alpha-chromic oxide by SCAN -> spin moment of Cr 2.33 μB; vs observed: ordered moment = 2.8 μB (for Cr, 4.2 K)
Cd3Pb4S3Se4 (R3m) by SevenNet-0 (machine-learned potential) -> volume 25.8 Å³/atom
AuRhSe2 (P63/mmc), strained +2.25% in shear between [0001] and [11-20] by hybrid DFT (HSE06) -> calculated band gap 0.89 eV
elemental silicon (Si), In_Si-Pt_Si complex by hybrid DFT (HSE06) -> binding energy (positive if they attract) (In_Si(0) + Pt_Si(+1) → In_Si–Pt_Si(+1)) 1.27 eV, binding energy (positive if they attract) (In_Si(-1) + Pt_Si(+1) → In_Si–Pt_Si(0)) 0.99 eV, binding energy (positive if they attract) (In_Si(-1) + Pt_Si(0) → In_Si–Pt_Si(-1)) 0.67 eV
In2Mo3O12 (Pbcn) by DFT (r2SCAN) (remark: has imaginary modes) -> electronic permittivity 2.96, ionic permittivity 3.39, refractive index 1.72, birefringence 0.027, reflectance below the gap 0.070, electronic polarisability 29.7 Å³ per formula unit
ClH2O6RbSe2Zn (P2/c) by DFT (r2SCAN) -> rms displacement at 298 K (H, a) 0.176 Å, rms displacement at 298 K (H, b) 0.190 Å, rms displacement at 298 K (H, c) 0.188 Å, rms displacement at 298 K (Se, a) 0.135 Å, rms displacement at 298 K (Se, b) 0.136 Å, rms displacement at 298 K (Se, c) 0.101 Å
stannite CZGS (I-42m), uniaxial strain ∥ [001]: +0.8% by DFT-PBEsol -> lowest optical phonon at the zone centre (negative if imaginary) 80.77 cm⁻¹
Li4AlTcO6 (C2) by DFT (r2SCAN) -> electrons per atom (filled shells, Al 3p) 0.6, band centre from the Fermi level (filled shells, Al 3p) -5.48 eV, electrons per atom (filled shells, Tc 4d) 4.6, band centre from the Fermi level (filled shells, Tc 4d) -4.64 eV, electrons per atom (filled shells, O 2p) 5.1, band centre from the Fermi level (filled shells, O 2p) -3.90 eV
CuPd9V2 (P4/mmm) by DFT (r2SCAN) -> net magnetic moment 0.00 μB/atom
C9H11CdCl2NO6 (P-1) by r2SCAN+rVV10 -> mean electron effective mass 5.30 m_e
TaAu3 (P4/mmm) by DFT (r2SCAN) -> wavelength (dip in reflectance) 440 nm, reflectance (dip in reflectance) 41 %
BaPdAl4 (Pmma) by DFT (r2SCAN) -> elastic constant (C44) 32.3 GPa, elastic constant (C55) 30.1 GPa, elastic constant (C66) 62.0 GPa